{"formula": "orthorhombic CoVO4", "sg": "Cmcm", "case": "element: O", "xc": "r²SCAN+U", "surface oxygen vacancy formation energy [eV]": 0.37}
{"formula": "perovskite CaMoO3", "xc": "r²SCAN+U", "surface oxygen vacancy formation energy [eV]": 3.91}